## Cu3Au-type Mg3In
vdW-DF results
lowest optical phonon at the zone centre (negative if imaginary): 119.5 cm⁻¹

## KHTe (space group No. 11)
PBEsol results
lowest optical phonon at the zone centre (negative if imaginary): 21.33 cm⁻¹
mean electronic relative permittivity: 3.849
long-wavelength refractive index (mean over directions): 1.962

## ordered Mn8Sn0.5Ge0.5 (space group No. 12)
PBEsol results
lowest optical phonon at the zone centre (negative if imaginary): 78.72 cm⁻¹

## Ba2SrCaSb2 (space group P-4m2)
optB88-vdW results
lowest optical phonon at the zone centre (negative if imaginary): 41.32 cm⁻¹